compound	space group	case	theory	calculated smallest direct gap [eV]
NaNCO	R3m	-1% biaxial strain in the (0001) plane	HSE06@PBE	6.146